Computed values

InSeTe2 (P2_1/m, #11) by r²SCAN+rVV10 -> PDOS(E_F) of indium 5s orbitals per eV per atom of In 0.017, PDOS(E_F) of indium 5p orbitals per eV per atom of In 0.017, PDOS(E_F) of tellurium 5s orbitals per eV per atom of Te 0.027, PDOS(E_F) of tellurium 5p orbitals per eV per atom of Te 0.30, PDOS(E_F) of selenium 4p orbitals per eV per atom of Se 0.018
Sr2Pt3ZnSn4 (P-4m2) by r2SCAN meta-GGA -> PDOS(E_F) of strontium 4d orbitals per eV per atom of Sr 0.40, PDOS(E_F) of platinum 5d orbitals per eV per atom of Pt 0.25, PDOS(E_F) of zinc 3d orbitals per eV per atom of Zn 0.012, PDOS(E_F) of tin 5s orbitals per eV per atom of Sn 0.041, PDOS(E_F) of tin 5p orbitals per eV per atom of Sn 0.45
HfNi4Sc3 (I4/mmm, #139) by r2SCAN meta-GGA -> PDOS(E_F) of scandium 3d orbitals per eV per atom of Sc 0.53, PDOS(E_F) of hafnium 5d orbitals per eV per atom of Hf 0.75, PDOS(E_F) of nickel 3d orbitals per eV per atom of Ni 0.49
Au3Pd4Zn (I4/mmm, #139) by r2SCAN meta-GGA -> PDOS(E_F) of palladium 4d orbitals per eV per atom of Pd 0.60, PDOS(E_F) of gold 5d orbitals per eV per atom of Au 0.18, PDOS(E_F) of zinc 3d orbitals per eV per atom of Zn 0.010
BiNi6Y12 (Im-3, #204) by r2SCAN meta-GGA -> PDOS(E_F) of yttrium 4d orbitals per eV per atom of Y 0.86, PDOS(E_F) of nickel 3d orbitals per eV per atom of Ni 0.46, PDOS(E_F) of bismuth 6s orbitals per eV per atom of Bi 0.046, PDOS(E_F) of bismuth 6p orbitals per eV per atom of Bi 0.26
AlAu3BaGa (Cmcm, #63) by r2SCAN meta-GGA -> PDOS(E_F) of barium 5d orbitals per eV per atom of Ba 0.54, PDOS(E_F) of gold 5d orbitals per eV per atom of Au 0.068, PDOS(E_F) of gallium 4s orbitals per eV per atom of Ga 0.071, PDOS(E_F) of gallium 4p orbitals per eV per atom of Ga 0.66, PDOS(E_F) of aluminum 3p orbitals per eV per atom of Al 0.43
Ga2In3Sn4 (C2/c, #15) by r2SCAN meta-GGA -> PDOS(E_F) of indium 5s orbitals per eV per atom of In 0.087, PDOS(E_F) of indium 5p orbitals per eV per atom of In 0.26, PDOS(E_F) of gallium 4s orbitals per eV per atom of Ga 0.062, PDOS(E_F) of gallium 4p orbitals per eV per atom of Ga 0.25, PDOS(E_F) of tin 5s orbitals per eV per atom of Sn 0.057, PDOS(E_F) of tin 5p orbitals per eV per atom of Sn 0.32
CuScSi (Pnma, #62) by r2SCAN meta-GGA -> PDOS(E_F) of scandium 3d orbitals per eV per atom of Sc 0.57, PDOS(E_F) of copper 3d orbitals per eV per atom of Cu 0.071, PDOS(E_F) of silicon 3p orbitals per eV per atom of Si 0.13
La2MgPt2 (P4/mbm) by r2SCAN meta-GGA -> PDOS(E_F) of lanthanum 5d orbitals per eV per atom of La 0.99, PDOS(E_F) of lanthanum 4f orbitals per eV per atom of La 0.10, PDOS(E_F) of platinum 5d orbitals per eV per atom of Pt 0.14
PtSi3Y3 (Imm2, #44) by r2SCAN meta-GGA -> PDOS(E_F) of yttrium 4d orbitals per eV per atom of Y 0.92, PDOS(E_F) of platinum 5d orbitals per eV per atom of Pt 0.26, PDOS(E_F) of silicon 3p orbitals per eV per atom of Si 0.26
NiS2SeY4 (P2/m, #10) by r2SCAN meta-GGA -> PDOS(E_F) of yttrium 4d orbitals per eV per atom of Y 0.78, PDOS(E_F) of nickel 3d orbitals per eV per atom of Ni 0.25, PDOS(E_F) of selenium 4p orbitals per eV per atom of Se 0.069, PDOS(E_F) of sulfur 3p orbitals per eV per atom of S 0.092
CaGaSi (I4_1md, #109) by r2SCAN meta-GGA -> PDOS(E_F) of calcium 3d orbitals per eV per atom of Ca 0.40, PDOS(E_F) of gallium 4s orbitals per eV per atom of Ga 0.049, PDOS(E_F) of gallium 4p orbitals per eV per atom of Ga 0.28, PDOS(E_F) of silicon 3p orbitals per eV per atom of Si 0.22
Ge2ScZr (P2/c, #13) by r2SCAN meta-GGA -> PDOS(E_F) of scandium 3d orbitals per eV per atom of Sc 0.49, PDOS(E_F) of zirconium 4d orbitals per eV per atom of Zr 0.43, PDOS(E_F) of germanium 4s orbitals per eV per atom of Ge 0.010, PDOS(E_F) of germanium 4p orbitals per eV per atom of Ge 0.10
CrCuPd3 (C2/c, #15) by r2SCAN meta-GGA -> PDOS(E_F) of chromium 3d orbitals per eV per atom of Cr 1.37, PDOS(E_F) of palladium 4d orbitals per eV per atom of Pd 0.57, PDOS(E_F) of copper 3d orbitals per eV per atom of Cu 0.15
CaSc4Cu5 (P4/mmm) by r2SCAN meta-GGA -> PDOS(E_F) of calcium 3d orbitals per eV per atom of Ca 0.52, PDOS(E_F) of scandium 3d orbitals per eV per atom of Sc 0.76, PDOS(E_F) of copper 3d orbitals per eV per atom of Cu 0.087
epsilon-FeSi by r2SCAN meta-GGA -> PDOS(E_F) of iron 3d orbitals per eV per atom of Fe 0.57, PDOS(E_F) of silicon 3p orbitals per eV per atom of Si 0.053
CuLaRhY (Amm2, #38) by r2SCAN meta-GGA -> PDOS(E_F) of lanthanum 5d orbitals per eV per atom of La 0.95, PDOS(E_F) of lanthanum 4f orbitals per eV per atom of La 0.098, PDOS(E_F) of yttrium 4d orbitals per eV per atom of Y 1.02, PDOS(E_F) of rhodium 4d orbitals per eV per atom of Rh 0.25, PDOS(E_F) of copper 3d orbitals per eV per atom of Cu 0.085
BaAg2Au9 (R-3m) by r2SCAN meta-GGA -> PDOS(E_F) of barium 5d orbitals per eV per atom of Ba 0.35, PDOS(E_F) of silver 4d orbitals per eV per atom of Ag 0.022, PDOS(E_F) of gold 5d orbitals per eV per atom of Au 0.083
Pd3RhZr4 (Pm, #6) by r2SCAN meta-GGA -> PDOS(E_F) of zirconium 4d orbitals per eV per atom of Zr 0.98, PDOS(E_F) of rhodium 4d orbitals per eV per atom of Rh 0.20, PDOS(E_F) of palladium 4d orbitals per eV per atom of Pd 0.13
Cl6IrMg (C2, #5) by r²SCAN+rVV10 -> PDOS(E_F) of iridium 5d orbitals per eV per atom of Ir 2.60, PDOS(E_F) of chlorine 3p orbitals per eV per atom of Cl 0.37
FeNi (Pmma) by r2SCAN meta-GGA -> PDOS(E_F) of iron 3d orbitals per eV per atom of Fe 0.48, PDOS(E_F) of nickel 3d orbitals per eV per atom of Ni 0.32
In7Sc3 (C2/m, #12) by r2SCAN meta-GGA -> PDOS(E_F) of scandium 3d orbitals per eV per atom of Sc 0.97, PDOS(E_F) of indium 5s orbitals per eV per atom of In 0.047, PDOS(E_F) of indium 5p orbitals per eV per atom of In 0.24
Pd5Pt5Ti2 (C2/m, #12) by r2SCAN meta-GGA -> PDOS(E_F) of titanium 3d orbitals per eV per atom of Ti 0.45, PDOS(E_F) of palladium 4d orbitals per eV per atom of Pd 0.68, PDOS(E_F) of platinum 5d orbitals per eV per atom of Pt 0.68
LaRuGeO (P4/nmm) by r²SCAN+rVV10 -> PDOS(E_F) of lanthanum 5d orbitals per eV per atom of La 0.13, PDOS(E_F) of lanthanum 4f orbitals per eV per atom of La 0.041, PDOS(E_F) of ruthenium 4d orbitals per eV per atom of Ru 0.98, PDOS(E_F) of germanium 4s orbitals per eV per atom of Ge 0.041, PDOS(E_F) of germanium 4p orbitals per eV per atom of Ge 0.35, PDOS(E_F) of oxygen 2p orbitals per eV per atom of O 0.045